ML WS<sub>2</sub>/Cu(100) interface
functional: r2SCAN+rVV10
unrelaxed work of separation: 0.920 J/m²
spacing: 2.322 Å
work function of the contact: 4.670 eV
change of vacuum level on adding the sheet: -0.187 eV

monoclinic Rb<sub>4</sub>AmO<sub>4</sub> (C2/m, monoclinic)
functional: r2SCAN+rVV10
energy of formation: -1.9 eV per atom

hexagonal SnFe<sub>3</sub>Ge<sub>2</sub> (P6/mmm, hexagonal)
functional: DFT-PBEsol
bulk modulus: 163 GPa

Hg2Cd3S4Se (R3m), +1% biaxial strain in the (0001) plane
functional: Stillinger-Weber (force field)
lowest optical phonon at the zone centre (negative if imaginary): 38.50 cm⁻¹

rhombohedral ordered In<sub>0.4</sub>Ga<sub>0.6</sub>As<sub>0.4</sub>Sb<sub>0.6</sub> (R3m, rhombohedral)
functional: SG4
volume: 28 Å³ per atom

LiNi<sub>2</sub>O<sub>4</sub> spinel, double counting: following, bands: r2scan, kelvin: 600
functional: r2SCAN+DMFT at 600 K, paramagnetic
paramagnet's gap by DMFT: 0.0 eV
paramagnet's largest lasting local moment along one axis by DMFT: 0.45 μB
largest instantaneous local moment along one axis by DMFT: 1.24 μB

trigonal Y<sub>9</sub>Al<sub>3</sub>O<sub>2</sub> (P-3m1, trigonal)
functional: DFT-r2SCAN
states at the Fermi level per eV per atom of its element (Y 4d): 0.84
states at the Fermi level per eV per atom of its element (Al 3p): 0.11
states at the Fermi level per eV per atom of its element (O 2p): 0.067

monoclinic IrIn<sub>3</sub>Sn (C2/m, monoclinic)
functional: DFT-r2SCAN
colour CIELAB (L*): 80
colour CIELAB (a*): 0.00
colour CIELAB (b*): 1
colour CIELAB (C*): 1

Sc2ZrSnC (P4/mmm)
functional: DFT-r2SCAN
field gradient Vzz (Sc): -10.5 ×10²¹ V/m²
field gradient's asymmetry (Sc): 0.20
quadrupole coupling size (Sc): 56.1 MHz
highest NQR line (Sc): 12.0 MHz
field gradient Vzz (Zr): -27.2 ×10²¹ V/m²
field gradient's asymmetry (Zr): 0.00

trigonal TlCuBrI (P3m1, trigonal)
functional: DFT-r2SCAN
remark: doubtful
hole mass (harmonic mean over directions): 0.719 m_e

trigonal TlBaScCl<sub>6</sub> (P-31c, trigonal)
functional: r2SCAN+rVV10
quadrupole coupling size (Cl): 9.96 MHz
highest NQR line (Cl): 5.36 MHz

rhombohedral ordered Sr<sub>0.5</sub>Ca<sub>0.5</sub>S (R-3m, rhombohedral), +2% biaxial strain in the (10-10) plane
functional: DFT-r2SCAN
strain normal to the (10-10) plane: -1.284 %

monoclinic C<sub>4</sub>H<sub>6</sub>ClCuN<sub>10</sub> (P2/c, monoclinic)
functional: r2SCAN with spin–orbit coupling
remark: The undoped crystal's own electrons and holes change the coefficient by 10 μV/K or more up to 10¹⁸ per cm³ at 300 K, up to 10²⁰ at 600 K and up to 10²⁰ at 900 K, and the second set's often at heavier doping and lower temperature too. Those values hang on the gap, and on giving electrons and holes the same relaxation time. r2SCAN usually makes a gap too narrow. HSE06 gives these bands a gap of 1.34 eV; The holes are so heavy that they may hop rather than move in bands, which the calculation assumes
undoped conductivity over relaxation time (300 K): 0.0010 ×10¹⁸ per Ω m s
undoped conductivity over relaxation time (600 K): 0.12 ×10¹⁸ per Ω m s
undoped conductivity over relaxation time (900 K): 0.55 ×10¹⁸ per Ω m s

trigonal RbLiRuF<sub>6</sub> (P312, trigonal)
functional: DFT-r2SCAN
Curie Weiss temperature: 0.62 K

monoclinic NaIn<sub>2</sub>WF<sub>8</sub> (C2/m, monoclinic)
functional: r2SCAN+U
field gradient Vzz (Na): 1.64 ×10²¹ V/m²
field gradient's asymmetry (Na): 0.27
quadrupole coupling size (Na): 4.11 MHz
highest NQR line (Na): 2.08 MHz
field gradient Vzz (In): -16.3 ×10²¹ V/m²
field gradient's asymmetry (In): 0.10

rhombohedral Ca<sub>2</sub>Ir<sub>3</sub>Sn (R-3m, rhombohedral)
functional: DFT-r2SCAN
interband ε2 (3 eV): 7.3
interband ε2 (5 eV): 7.2

orthorhombic Nb<sub>3</sub>GeC (Cmcm, orthorhombic)
functional: DFT-r2SCAN
plasma frequency: 3.49 eV
rms Fermi velocity: 3.87 ×10⁵ m/s
resistivity times mean free path: 17.7 ×10⁻¹⁶ Ω m²
lowest plasma frequency: 2.78 eV
highest plasma frequency: 4.56 eV
resistivity times mean free path along best axis: 11.6 ×10⁻¹⁶ Ω m²

tetragonal ordered MgSe<sub>0.5</sub>Te<sub>0.5</sub> (P4/mmm, tetragonal)
functional: DFT-r2SCAN
remark: doubtful
hole mass (harmonic mean over directions): 0.379 m_e

cubic AgIn<sub>3</sub> (Pm-3m, cubic)
functional: DFT-r2SCAN
volume: 25 Å³ per atom

triclinic TlAuI<sub>2</sub>Br<sub>6</sub> (P-1, triclinic)
functional: r2SCAN+rVV10
field gradient Vzz (Tl): -6.95 ×10²¹ V/m²
field gradient Vzz (I): 165 ×10²¹ V/m²
field gradient's asymmetry (I): 0.06
quadrupole coupling size (I): 2751 MHz
highest NQR line (I): 825 MHz

triclinic C<sub>21</sub>H<sub>13</sub>ClO (P-1, triclinic)
functional: r2SCAN+rVV10
field gradient Vzz (O): -17.2 ×10²¹ V/m²
field gradient's asymmetry (O): 0.14
quadrupole coupling size (O): 10.6 MHz
highest NQR line (O): 3.18 MHz
field gradient Vzz (Cl): 34.1 ×10²¹ V/m²
field gradient's asymmetry (Cl): 0.12

glassy Co<sub>50</sub>Nb<sub>20</sub>Ni<sub>15</sub>Si<sub>15</sub>
functional: DFT-r2SCAN
remark: a learned potential made the glass; some cells are partly ordered
harmonic heat capacity (100 K): 0.215 J/(g K)
harmonic heat capacity (150 K): 0.292 J/(g K)
harmonic heat capacity (200 K): 0.334 J/(g K)
harmonic heat capacity (250 K): 0.357 J/(g K)
harmonic heat capacity (300 K): 0.371 J/(g K)
harmonic heat capacity (400 K): 0.387 J/(g K)

monoclinic Zn<sub>2</sub>RhF<sub>8</sub> (C2/m, monoclinic)
functional: DFT-r2SCAN
hole mass (at 19° from a): 9.0 m_e
hole mass (at 19° from the normal to the ab plane): 9.9 m_e
hole mass (along b): 13 m_e

orthorhombic CaCdSnO<sub>4</sub> (Imma, orthorhombic)
functional: DFT-r2SCAN
r2SCAN gap without the coupling: 2.01 eV